First-principles data

rev-vdW-DF2 predicts that InN₂W (P6̄m2) has a magnetization M of 0.00 μB/atom.